Calculated properties

chalcopyrite silver gallium ditelluride, temperature: 600, bands: hse06, carriers: holes, doping: 19
functional: AMSET without the carriers' screening of phonons (r2SCAN's bands fitted to HSE06's, with spin-orbit coupling)
Seebeck coefficient with 10¹⁹ holes per cm³ at 600 K by AMSET: 333 μV/K
peak power factor with holes at 600 K by AMSET: 19.3 μW/(cm K²)
peak power factor with holes at 600 K by AMSET along the best axis: 20.1 μW/(cm K²)
ratio of the best axis's peak power factor with holes at 600 K by AMSET to the worst axis's at that doping: 1.1
peak figure of merit with holes at 600 K for an assumed lattice: 0.64

copper antimony ditelluride [Pnma], temperature: 600, bands: hse06, carriers: holes, doping: 19
functional: AMSET without the carriers' screening of phonons (r2SCAN's bands fitted to HSE06's, with spin-orbit coupling)
Seebeck coefficient with 10¹⁹ holes per cm³ at 600 K by AMSET: 433 μV/K
peak power factor with holes at 600 K by AMSET: 15.0 μW/(cm K²)
peak power factor with holes at 600 K by AMSET along the best axis: 29.3 μW/(cm K²)
ratio of the best axis's peak power factor with holes at 600 K by AMSET to the worst axis's at that doping: 3.7
peak figure of merit with holes at 600 K for an assumed lattice: 0.64